DFT results

We ran r²SCAN+D4 on a sheet of Bi2Te3 [R-3m] (1 layer) and found that its cleavage energy is 0.25 J/m².
We ran PET-OMat-S+D3(BJ) (machine-learned potential) on a two-dimensional (2D) nanosheet of BiSbSe3 [R3m, rhombohedral] (3 layers) and found that its cleavage energy is 0.37 J/m².
When a sheet of r-BN [R3m] (2 layers) is calculated with r²SCAN+rVV10, the cleavage energy is 0.40 J/m².
We ran DFT-LDA on a two-dimensional (2D) nanosheet of Br2Pb [Cmce, orthorhombic] (1 layer) and found that its cleavage energy is 0.12 J/m².
When a two-dimensional (2D) nanosheet of NbS6W2 [Cm, monoclinic] (2 layers) is calculated with PBE+D3(BJ), the cleavage energy is 0.63 J/m².
We ran PBE+D3(BJ) on a two-dimensional (2D) nanosheet of CdI2-type Te2Ti (5 layers) and found that its cleavage energy is 0.69 J/m².
We ran PBE+D3(BJ) on a sheet of InGaS2 [P-3m1] (3 layers) and found that its cleavage energy is 0.30 J/m².
When a sheet of Ti4N4Cl3Br [Fmm2] (2 layers) is calculated with PBE+D3(BJ), the cleavage energy is 0.28 J/m².
We ran PBE+D3(BJ) on a two-dimensional (2D) nanosheet of ordered InTe0.5Se0.5 [R3m, rhombohedral] (2 layers) and found that its cleavage energy is 0.30 J/m².
When a two-dimensional (2D) nanosheet of HfSSe5Sn2 [Cm, monoclinic] (1 layer) is calculated with r²SCAN+D3(BJ), the cleavage energy is 0.29 J/m².
We ran PBE+D3(BJ) on a two-dimensional (2D) nanosheet of MoSSe [Pm, monoclinic] (1 layer) and found that its cleavage energy is 0.54 J/m².
When a two-dimensional (2D) nanosheet of ordered Sn0.5Ge0.5Se2 [P2/m, monoclinic] (2 layers) is calculated with PBE+D3(BJ), the cleavage energy is 0.39 J/m².
We ran MACE-MPA-0+D3(BJ) (machine-learned potential) on a two-dimensional (2D) nanosheet of CdCl6Hf [R3, rhombohedral] (3 layers) and found that its cleavage energy is 0.20 J/m².
When a two-dimensional (2D) nanosheet of SSeSn [Cm, monoclinic] (1 layer) is calculated with PBE+D3(BJ), the cleavage energy is 0.34 J/m².
When a two-dimensional (2D) nanosheet of ordered GaTe0.5Se0.5 [P63mc, hexagonal] (2 layers) is calculated with PET-MAD-S 1.6+D3(BJ) (machine-learned potential), the cleavage energy is 0.30 J/m².
We ran PBE+D3(BJ) on a two-dimensional (2D) nanosheet of MoNbReS6 [Cm, monoclinic] (2 layers) and found that its cleavage energy is 0.55 J/m².
When a sheet of PbBrI [P3m1] (4 layers) is calculated with rev-vdW-DF2, the cleavage energy is 0.20 J/m².
We ran PBE+D3(BJ) on a two-dimensional (2D) nanosheet of STeW [R3m, rhombohedral] (2 layers) and found that its cleavage energy is 0.80 J/m².
We ran PBE+D3(BJ) on a two-dimensional (2D) nanosheet of 6R-I2Pb (4 layers) and found that its cleavage energy is 0.20 J/m².
When a two-dimensional (2D) nanosheet of ReSSe [P-3m1, trigonal] (1 layer) is calculated with PBE+D3(BJ), the cleavage energy is 0.64 J/m².
We ran DFT-LDA on a two-dimensional (2D) nanosheet of Ge2Si [I4/mmm, tetragonal] (2 layers) and found that its cleavage energy is 0.88 J/m².
When a two-dimensional (2D) nanosheet of GaIn2S4 [P3m1, trigonal] (1 layer) is calculated with DFT-LDA, the cleavage energy is 0.28 J/m².
We ran PBE+D3(BJ) on a two-dimensional (2D) nanosheet of AlCl3 [C2/m, monoclinic] (5 layers) and found that its cleavage energy is 0.20 J/m².
We ran MACE-MPA-0+D3(BJ) (machine-learned potential) on a sheet of Y2GeI2 [R-3m] (2 layers) and found that its cleavage energy is 0.33 J/m².
We ran r²SCAN+rVV10 on a two-dimensional (2D) nanosheet of CdCl2 [R-3m, rhombohedral] (1 layer) and found that its cleavage energy is 0.20 J/m².
We ran DFT-LDA on a sheet of orthorhombic GeS [Pnma] (2 layers) and found that its cleavage energy is 0.59 J/m².
When a two-dimensional (2D) nanosheet of yellow ITl (1 layer) is calculated with DFT-LDA, the cleavage energy is 0.38 J/m².
When a sheet of AuAlSe2 [Pmn21] (3 layers) is calculated with SevenNet-0+D3(BJ) (machine-learned potential), the cleavage energy is 0.51 J/m².
When a two-dimensional (2D) nanosheet of AsCaTe3 [R-3, rhombohedral] (2 layers) is calculated with MACE-MPA-0+D3(BJ) (machine-learned potential), the cleavage energy is 0.41 J/m².
When a two-dimensional (2D) nanosheet of Sb2Se2SnTe2 [R3m, rhombohedral] (2 layers) is calculated with rev-vdW-DF2, the cleavage energy is 0.46 J/m².
We ran PBE+D3(BJ) on a sheet of HfSnS2Se2 [P2/m] (2 layers) and found that its cleavage energy is 0.38 J/m².
We ran PET-OMat-S+D3(BJ) (machine-learned potential) on a two-dimensional (2D) nanosheet of 4H-GaSe (4 layers) and found that its cleavage energy is 0.31 J/m².